* Ca2ZnBi2 (#72): r²SCAN+rVV10 formation energy relative to the convex hull 21 meV atom⁻¹, cohesion energy 3.01 eV per atom, Fermi-level density of states 0.07 per eV per atom, bare Sommerfeld coefficient 0.80 mJ/(mol K²), mass per unit volume 6.35 g cm⁻³, DFT+SOC formation energy -0.753 eV per atom
* Sr2Mg5Al5 (#47): DFT-r2SCAN formation energy relative to the convex hull 52 meV atom⁻¹, cohesion energy 2.63 eV per atom, Fermi-level density of states 0.39 per eV per atom, bare Sommerfeld coefficient 11.0 mJ/(mol K²), mass per unit volume 2.55 g cm⁻³
* LaMgCdGe2 (#119): DFT-r2SCAN formation energy relative to the convex hull 28 meV atom⁻¹, cohesion energy 3.44 eV per atom, Fermi-level density of states 0.43 per eV per atom, bare Sommerfeld coefficient 5.00 mJ/(mol K²), mass per unit volume 6.17 g cm⁻³
* FeNi6Sn (P-6m2): DFT-r2SCAN formation energy relative to the convex hull 77 meV atom⁻¹, cohesion energy 4.54 eV per atom, Fermi-level density of states 0.85 per eV per atom, bare Sommerfeld coefficient 15.92 mJ/(mol K²), mass per unit volume 9.29 g cm⁻³, DFT+SOC formation energy -0.056 eV per atom